Compound & Space group & System & Method & Lattice thermal conductivity along c at 300 K by the Boltzmann equation in r2SCAN [W/(m K)] \\
\hline
AgAl2SbTe2 & I-4m2 & temperature: 300 & r²SCAN+rVV10 & 1.34 \\